First-principles data

rev-vdW-DF2 gives orthorhombic Ir₃Zn (Pmmm, no. 47) a cell volume (4 atoms) of 56.88 Å³ and a volume per atom of 14.22 Å³.

mBEEF gives monoclinic BaTe₃ (C2/m, no. 12) a cell volume of 310.9 Å³ and a number of atoms in the cell of 8.

r2SCAN+rVV10 predicts that Bi2Se3 (P21/m) has a cell volume of 307.9 Å³, a number of formula units Z of 2 and a volume per atom of 30.79 Å³.

r2SCAN gives tetragonal Hf₈MnPd₃ (P4/mmm, no. 123) a cell volume of 233.3 Å³ and a number of atoms in the cell of 12.

LDA predicts that monoclinic Hf₃VAlSi₃ (Pm, no. 6) has a cell volume of 126.6 Å³, a number of formula units Z of 1 and a volume per atom of 15.83 Å³.

PBE gives ZnCdPb4O6 (Cm) a cell volume of 529.9 Å³ and a number of formula units Z of 2.

r2SCAN+rVV10 predicts that K2TiBr4Cl2 (I4/mmm) has a cell volume (Z = 2) of 513.1 Å³.

PET-MAD-S 1.6 (machine-learned potential) gives monoclinic Ca₂HfZrSbP₃ (Pm, no. 6) a cell volume (8 atoms) of 181.8 Å³.

r2SCAN+U predicts that TlV(SO4)2 (C2/m) has a cell volume (Z = 2) of 349.4 Å³.

vdW-DF predicts that trigonal BaRhO₆I (P312, no. 149) has a cell volume of 151.9 Å³, a number of formula units Z of 1 and a volume per atom of 16.88 Å³.

r2SCAN gives orthorhombic Hf₃AlC (Cmcm, no. 63) a cell volume (Z = 4) of 345.8 Å³ and a volume per atom of 17.29 Å³.

LDA gives tetragonal GeO₂ a cell volume of 54.47 Å³, a number of formula units Z of 2 and a volume per atom of 9.078 Å³.